Calculated properties

When SnMnSr2Se5 (Cmc2_1) is calculated with r2SCAN+rVV10, the largest magnetic moment from the spin density integrated over an atomic sphere is 4.15 μ_B and the energy of the lowest competing magnetic order relative to the lowest altermagnetic order is -37 meV per magnetic atom. When Ga2BiS4 (P4/nnc) (temperature: 600 K) is calculated with r2SCAN meta-GGA, the median velocity of phonons carrying heat along the best-conducting direction is 2.4 km s⁻¹ and the median τ_ph (heat carriers, highest-κ direction) is 8.4 ps.